We ran DFT-r2SCAN on LaFe4Ga8 (space group I4/mmm) and found that its La 5d electron count per atom (filled states) is 2.5, its band center ε_5d − EF of occupied La states is -2.80 eV, its La 4f electron count per atom (filled states) is 0.2, its band center ε_4f − EF of occupied La states is -1.59 eV, its Fe 3d electron count per atom (filled states) is 6.8 and its band center ε_3d − EF of occupied Fe states is -2.35 eV.

We ran r2SCAN+rVV10 on ZnLuRbS3 (space group Cmcm) and found that its Rb 4p electron count per atom (filled states) is 6.0, its Rb 4p-band center vs. VBM (occupied states) is -10.12 eV, its Lu 5d electron count per atom (filled states) is 2.0, its Lu 4f electron count per atom (filled states) is 14, its Lu 4f-band center vs. VBM (occupied states) is -3.70 eV and its Zn 3d electron count per atom (filled states) is 10.

We ran r2SCAN+rVV10 on C14H16O5 (space group P-1) and found that its C 2p electron count per atom (filled states) is 2.7, its C 2p-band center vs. VBM (occupied states) is -4.57 eV, its H 1s electron count per atom (filled states) is 0.6, its H 1s-band center vs. VBM (occupied states) is -5.04 eV, its O 2p electron count per atom (filled states) is 4.5 and its O 2p-band center vs. VBM (occupied states) is -3.55 eV.

We ran r2SCAN+rVV10 on CuAu-type BiNa and found that its Bi 6s electron count per atom (filled states) is 1.9, its band center ε_6s − EF of occupied Bi states is -10.60 eV, its Bi 6p electron count per atom (filled states) is 3.7 and its band center ε_6p − EF of occupied Bi states is -2.12 eV.

We ran DFT-r2SCAN on Cu6TlO8Br (space group Fm-3m) and found that its Tl 6s electron count per atom (filled states) is 0.8, its band center ε_6s − EF of occupied Tl states is -5.96 eV, its Tl 6p electron count per atom (filled states) is 0.7, its band center ε_6p − EF of occupied Tl states is -4.39 eV, its Cu 3d electron count per atom (filled states) is 9.2 and its band center ε_3d − EF of occupied Cu states is -2.98 eV.

When Fe3CrB2 (space group Fmm2) is calculated with DFT-r2SCAN, the Cr 3d electron count per atom (filled states) is 5.2, the band center ε_3d − EF of occupied Cr states is -2.32 eV, the Fe 3d electron count per atom (filled states) is 6.7, the band center ε_3d − EF of occupied Fe states is -2.93 eV, the B 2p electron count per atom (filled states) is 2.7 and the band center ε_2p − EF of occupied B states is -4.84 eV.

When MoTlF6 (space group C2/m) is calculated with r2SCAN+U, the Tl 6s electron count per atom (filled states) is 1.9, the Tl 6s-band center vs. VBM (occupied states) is -2.44 eV, the Tl 6p electron count per atom (filled states) is 0.3, the Tl 6p-band center vs. VBM (occupied states) is -4.85 eV, the Mo 4d electron count per atom (filled states) is 3.1 and the Mo 4d-band center vs. VBM (occupied states) is -5.55 eV.

When Ba6Y2W3O18 (space group R-3m) is calculated with DFT-r2SCAN, the O 2p electron count per atom (filled states) is 5.0 and the O 2p-band center vs. VBM (occupied states) is -1.96 eV.